[r2SCAN meta-GGA] IrRh₂ (Immm, orthorhombic): unscreened plasma frequency = 8.41 eV, RMS Fermi velocity = 5.94 ×10⁵ m/s, ρ·λ = 4.41 ×10⁻¹⁶ Ω m², lowest plasma frequency ω_p = 7.98 eV, ω_p,max = 8.90 eV, resistivity × MFP along the best axis = 3.94 ×10⁻¹⁶ Ω m²
[r2SCAN meta-GGA] Ga₃CuO₆ (P3̄1m, trigonal): cell volume per atom = 10.2 Å³/atom